Simulation summary

DFT (r2SCAN) gives half-Heusler RuSbTa a magnetic moment of 0.00 μB/formula unit.
DFT (PBEsol) predicts that Fe₂Ga₃ in #164 (remark: other calculations of this phase find no net moment) has a net magnetic moment of 3.79 μB per formula unit.
rev-vdW-DF2 gives Co₃Ge₂Pt in #99 (remark: another spin order may be lower) a magnetic moment of 2.55 μB/formula unit.
r2SCAN+rVV10 gives Ag2TaNbTe5 in Fmmm (remark: the magnetic order is undecided) a net moment per formula unit of 0.00 μB.
DFT (PBE) gives O₈Ta₂TiY in #5 (remark: another spin order may be lower) a magnetic moment of 1.00 μB per formula unit.
HSE06+D3 gives Te₂W in #194 a magnetic moment per formula unit of 0.00 μB.
r2SCAN+rVV10 predicts that MgInAlSnSb4 in P222 has a net magnetic moment of 0.00 μB/formula unit.
rev-vdW-DF2 predicts that alpha-BrNTi has a magnetic moment of 0.00 μB/formula unit.
DFT (r2SCAN) gives B₂CoMo₂ in #127 (remark: the magnetic order is undecided) a magnetic moment of 0.00 μB per formula unit.
hybrid DFT (HSE06) gives AgCuF₈Sr₂ in #69 (remark: another spin order may be lower) a magnetic moment of 2.00 μB/formula unit.
DFT (PBE) predicts that Be₃K₂Se₄ in #21 has a magnetic moment per formula unit of 0.00 μB.
r2SCANh predicts that CrHg₈O₁₆Zn₇ in #166 (remark: the magnetic order is undecided) has a total spin moment of 0.11 μB per formula unit.
DFT (r2SCAN) gives B₂CoTi₃ in #156 a magnetic moment per formula unit of 0.00 μB.
r2SCAN+rVV10 predicts that BiF₃Sc₂ in #12 has a magnetic moment of 0.00 μB/formula unit.
r2SCAN+U gives Cr₃FeLi₄O₈ in #115 a total spin moment per formula unit of 0.00 μB.
HSEsol predicts that BaTm2CuO5 in Pnma (remark: in its own antiferromagnetic order; 4f moments left out) has a total spin moment of 0.00 μB/formula unit.